First-principles data

r²SCAN+D4 gives Cl3 O3 S2 in P1 a conventional cell volume (Z = 2) of 356.5 Å³. MACE-MPA-0 (machine-learned potential) gives AlBN2 in P-4m2 a unit cell volume (Z = 1) of 32.58 Å³. DFT-HSE06 predicts that Cr1 O24 P6 Ti3 in R3 has a volume of the unit cell (hexagonal axes, Z = 3) of 1335 Å³. DFT-r2SCAN predicts that Ag1 Li1 Se1 in F-43m has a cell volume of 237.7 Å³ and a number of formula units Z of 4. PET-OMat-S (machine-learned potential) gives AgGa2As2 in Cmmm a cell volume V (10 atoms) of 202.0 Å³. DFT-PBEsol predicts that Fe5 Si1 Sn4 in P4/mmm has a unit-cell volume of 137.8 Å³ and a number of formula units Z of 1. DFT-PBE predicts that Li3Ti2SbO6 in C2/m has a volume of the conventional unit cell (24 atoms) of 258.6 Å³. DFT-HSE06 gives Al5 Co4 Ru1 in P4/mmm a unit cell volume (Z = 1) of 115.7 Å³. SevenNet-0 (machine-learned potential) gives CaSiF6 (calcium fluosilicate) in Fm-3m a unit cell volume of 507.7 Å³, a number of formula units Z of 4 and a volume per atom of 15.86 Å³. DFT (LDA) gives B1 Li1 Se2 in I-42d a unit cell volume (Z = 4) of 270.9 Å³. DFT-r2SCAN gives K7Sr2P in P-3m1 a unit-cell volume of 636.3 Å³, a number of formula units Z of 1 and a volume per atom of 63.63 Å³. HSEsol predicts that Zn15Sn16BSb32 in P-4 has a unit-cell volume of 1964 Å³ and a number of atoms in the cell of 64. DFT-PBE predicts that LiGaO2 (lithium metagallate) in I4_1/amd has a cell volume V (16 atoms) of 144.8 Å³. DFT-r2SCAN gives Ti4ZnRh in P4/nmm a conventional cell volume of 188.2 Å³, a number of atoms in the cell of 12 and a volume per atom of 15.68 Å³. DFT-r2SCAN gives O2 Sc1 Sn1 in R-3m a cell volume (hexagonal axes, 12 atoms) of 178.4 Å³. r²SCAN+U predicts that Fe1 Hf1 O3 in Cc has a cell volume of 235.0 Å³ and a number of formula units Z of 4. DFT-r2SCAN gives N4 O1 Ti5 in R-3m a cell volume V (hexagonal axes) of 286.5 Å³ and a number of atoms in the cell of 30. PET-MAD-S 1.6 (machine-learned potential) gives Nb6InPb in Pm-3 a conventional cell volume (8 atoms) of 152.3 Å³. DFT-r2SCAN gives hcp lutecium a cell volume of 58.58 Å³ and a number of atoms in the cell of 2. DFT-r2SCAN predicts that ScMgZr2 in P4mm has a volume of the unit cell of 93.36 Å³, a number of atoms in the cell of 4 and a volume per atom of 23.34 Å³. SevenNet-l3i5 (machine-learned potential) gives C2 Cr1 Ti1 in R-3m a unit cell volume (hexagonal axes) of 110.9 Å³, a number of formula units Z of 3 and a volume per atom of 9.244 Å³. DFT-r2SCAN predicts that CsNb2O4 in Pmc21 has a unit cell volume (Z = 2) of 226.9 Å³ and a volume per atom of 16.21 Å³. MACE-MPA-0 (machine-learned potential) predicts that As3 Ga2 In2 P1 in R3m has a conventional cell volume (hexagonal axes) of 625.7 Å³, a number of atoms in the cell of 24 and a volume per atom of 26.07 Å³. DFT-r2SCAN predicts that Ho1 In3 Na2 in P-3m1 has a volume of the conventional unit cell of 153.3 Å³ and a number of atoms in the cell of 6.